Bi₂O₃ [P4̄2₁c, #114], F-for-O substitution, site 8e, (x, y, z) = (0.18, 0.21, 0.55), μ limit with the lowest defect E_form / r2SCAN with HSE06 band edges / formation energy E_f of the defect with charge +1 for a Fermi level at the top of the valence band: -2.21 eV / formation energy E_f of the defect with charge 0 for a Fermi level at the top of the valence band: 0.46 eV
SrGe/SiGe (110) contact / r2SCAN with HSE06 band edges / n-type Schottky barrier: 0.533 eV / p-type Schottky barrier: 0.502 eV
Cmcm HfGe2(010) on Pnma SrH2(001), fit 3 / r2SCAN+rVV10 with HSE06 band edges (remark: this method failed a lab check: a barrier's change between two metals on one substrate) / n-type Schottky barrier: 1.01 eV / p-type Schottky barrier: 3.20 eV
CGa₂Ta₃ [P4₁32, #213] / r²SCAN / Ta 5d electron count per atom (filled states): 4.0 / centroid of the occupied Ta 5d PDOS (EF = 0): -3.24 eV / Ga 4s electron count per atom (filled states): 0.9 / centroid of the occupied Ga 4s PDOS (EF = 0): -8.21 eV / Ga 4p electron count per atom (filled states): 2.3 / centroid of the occupied Ga 4p PDOS (EF = 0): -4.37 eV
(213̄1) Ho₅Tl₄ surface [P6₃/mcm, #193] / PBEsol (remark: perhaps lowered by a distortion) / γ_surf: 1.2 J/m²
AgGaSSe [I2₁2₁2₁, #24], p-type conduction / HSE06 + SOC / peak thermoelectric power factor per relaxation time at 300 K: 16 ×10¹⁰ W/(m K² s) / peak thermoelectric power factor per relaxation time at 600 K: 35 ×10¹⁰ W/(m K² s) / peak thermoelectric power factor per relaxation time at 900 K: 46 ×10¹⁰ W/(m K² s)
Ge₄Sc₂Zr₃ [P2₁/c, #14], O interstitial / r²SCAN / single-atom oxygen binding energy in the host: 4.36 eV / ΔV on adding one O atom: 6.4 Å^3 / change in total magnetic moment of the cell on adding one O atom: 0.00 Bohr magnetons
CaCo₄Sc [F4̄3m, #216] / r²SCAN / abs. cross section per particle volume (small sphere in water, 400–700 nm): 17 μm²/μm³ / abs. cross section per particle volume (small sphere in water, 700–1350 nm): 3.9 μm²/μm³
HgI₂Mg [R3̄m, #166] / r2SCAN+rVV10 / E_hull: 129 meV per atom / cohesive energy: 2.15 eV atom⁻¹ / crystal density: 4.96 g/cc / formation energy with SOC: -0.751 eV atom⁻¹
AuGaMg₂ [Fm3̄m, #225] / r²SCAN / abs. cross section per particle volume (small sphere in water, 400–700 nm): 11 μm²/μm³ / abs. cross section per particle volume (small sphere in water, 700–1350 nm): 0.85 μm²/μm³
AlPtSn [F4̄3m, #216] / r²SCAN / bulk modulus K: 133 GPa
KCoPO4·H2O [Pc] / r2SCAN+U / average on-site harmonic force constant for potassium: 41 N/m / average on-site harmonic force constant for cobalt: 177 N/m / average on-site harmonic force constant for hydrogen: 266 N/m / average on-site harmonic force constant for phosphorus: 991 N/m / average on-site harmonic force constant for oxygen: 369 N/m